{"compound": "CuNi2Pt", "space_group": "P4/mmm", "method": "PBEsol", "magnetic moment [μB per formula unit]": 1.11}